We ran HSE06 hybrid DFT on monoclinic Mn6S4SeTe (#8) (uniaxial strain ∥ [001]: +1.5%, transverse dimensions constant) (remark: not the ground state) and found that its mean distance to the nearest neighbour is 2.502 Å, its shortest distance from Se to its first shell of neighbours is 2.592 Å and its longest distance from Se to its first shell of neighbours is 2.604 Å.

When Cs2RbKCd4P4 (C2/m) (+2% biaxial strain in the (010) plane, other dimensions held) is calculated with r2SCAN meta-GGA, the mean distance to the nearest neighbour is 2.971 Å, the shortest distance from Cd to its first shell of neighbours is 2.573 Å and the longest distance from Cd to its first shell of neighbours is 2.598 Å.